Simulation summary

DFT-r2SCAN predicts that orthorhombic IrY3 in Pnma, orthorhombic has an average QTAIM charge of Y of 1.08 e and an average QTAIM charge of Ir of -3.25 e.